DFT results

Q: What does r2SCAN+rVV10 shifted to the HSE06 gap give for RbSb₂ (C2/m, no. 12)?
A: The refractive index at long wavelengths is 2.97, the electronic permittivity is 8.79, the refractive index at 589 nm is 3.85, the birefringence at long wavelengths is 0.649, the birefringence at 589 nm is 1.454 and the onset of direct absorption at 1 per μm is 1.60 eV.

Task: estimate the DFT-HSE06 result for ordered Hg₀.₅Zn₀.₅Se (Pmc2₁, no. 26).
Answer: lowest optical phonon at the zone centre (negative if imaginary) 25.26 cm⁻¹

Task: estimate the evGW0@PBEsol result for Sn₄AsIBr₄ (Cm, no. 8).
Answer: calculated band gap 1.03 eV

Q: What does DFT-r2SCAN give for CdMgRbF₆ (C2/m, no. 12)?
A: The volume is 15.1 Å³/atom.

Q: What does r2SCAN+rVV10 give for AuAsTe₂ (P4/mmm, no. 123)?
A: The interband ε2 (0.5 eV) is 110, the interband ε2 (0.75 eV) is 80, the interband ε2 (1 eV) is 35, the interband ε2 (1.25 eV) is 19, the interband ε2 (1.5 eV) is 10 and the interband ε2 (2 eV) is 18.

Task: estimate the DFT-HSE06 result for Mn2VO5 (C2/c).
Answer: sizes of the largest moments within atomic spheres (Mn) 4.14 μB

Task: estimate the DFT (LDA) result for Cu₂AgAsSe₄ (P4̄2m, no. 111).
Answer: reflectance at 589 nm 51.56 %, refractive index at 589 nm 3.023, extinction coefficient at 589 nm 2.963, refractive index at 193 nm 1.730 and extinction coefficient at 193 nm 2.228

Task: estimate the HSE06 + spin-orbit coupling result for negative charge carriers (e⁻) in C₁₁H₈Cl₂N₂OZn (C2/c, no. 15) (remark: The electrons are so heavy that they may hop rather than move in bands, which the calculation assumes).
Answer: Seebeck coefficient at 300 K (doping 1e+18 per cm³) -657 μV/K, Seebeck coefficient at 300 K (doping 1e+19 per cm³) -459 μV/K, Seebeck coefficient at 300 K (doping 1e+20 per cm³) -263 μV/K and Seebeck coefficient at 300 K (doping 1e+21 per cm³) -79 μV/K

Q: What does HSE06 + spin-orbit coupling give for ZnCd₂O₃ (Imm2, no. 44)?
A: The undoped Seebeck coefficient with scattering by density of states (900 K) is -668 μV/K.

Task: estimate the r2SCAN+U result for VCu₃O₅ (P2/m, no. 10).
Answer: formation energy -1.36 eV/atom

Q: What does WC give for InAl₄P₂Sb₃ (Imm2, no. 44)?
A: The calculated band gap is 0.74 eV.

Q: What does DFT-HSE06 give for ZrPtGa5 (P4/mmm)?
A: The density of states within about 0.2 eV of the Fermi level is 0.264 states/eV per atom.